DFT results

We ran PBE+D3(BJ) on ordered WSe<sub>1.5</sub>Te<sub>0.5</sub> (space group Pmn2<sub>1</sub>, No. 31) and found that its unit cell volume (12 atoms) is 252.6 Å³ and its volume per atom is 21.05 Å³.